Simulation summary

Na3Tl3MnCl8 (R-3m) by r²SCAN+U+rVV10 → energy separation to the next valence band of the same spin 0.00 eV
CsAgLaBr₆ (C2, no. 5) by HSE06 → theoretical bandgap energy 1.26 eV